Calculated properties

A15 Cr₃Ge, Cr–Ge antisite pair, charge: 0 by r2SCAN → energy cost of swapping two nearby atoms 2.03 eV
delafossite silver gallium oxide [R-3m, No. 166], Ag–Ga antisite pair, charge: 0 by r2SCAN → energy cost of swapping two nearby atoms 5.32 eV
Co3ZnC [Pm-3m], Co and Zn on each other's sites, charge: 0 by r2SCAN → energy cost of swapping two nearby atoms 1.56 eV
AlCa₃O [Pm-3m, No. 221], Al–Ca antisite pair, charge: 0 by r2SCAN → energy cost of swapping two nearby atoms 3.17 eV
Mg₂SeS [R-3m, No. 166], S–Se antisite pair, charge: 0 by r2SCAN → energy cost of swapping two nearby atoms 0.01 eV
Be₂ZnSe₃ [Cc, No. 9], Be–Zn antisite pair, charge: 0 by r2SCAN → energy cost of swapping two nearby atoms 0.07 eV
La₄SiAs₂Se [P2/m, No. 10], As–Si antisite pair, charge: 0 by r²SCAN+rVV10 → energy cost of swapping two nearby atoms -0.09 eV
Ta₃LiO₈ [P2₁/c, No. 14], Li–Ta antisite pair, charge: 0 by r2SCAN → energy cost of swapping two nearby atoms 1.82 eV
La6P2Se3S [C2/m], S and Se on each other's sites, charge: 0 by r²SCAN+rVV10 → energy cost of swapping two nearby atoms 0.12 eV
Ir₂YSi₂ [I4/mmm, No. 139], Ir–Si antisite pair, charge: 0 by r2SCAN → energy cost of swapping two nearby atoms 3.40 eV
zincblende gallium phosphide [F-43m, No. 216], Ga–P antisite pair, charge: 0 by r2SCAN → energy cost of swapping two nearby atoms 3.09 eV
platinum diselenide [R-3m, No. 166], Pt–Se antisite pair, charge: 0 by r²SCAN+rVV10 → energy cost of swapping two nearby atoms 2.83 eV